Computed values

When orthorhombic Pd3Te2 (Cmcm) is calculated with PBEsol, the cell volume (Z = 4) is 383.5 Å³ and the volume per atom is 19.18 Å³.

When cubic Be4WO7 (F-43m) is calculated with HSE06, the cell volume is 434.4 Å³ and the number of atoms in the cell is 48.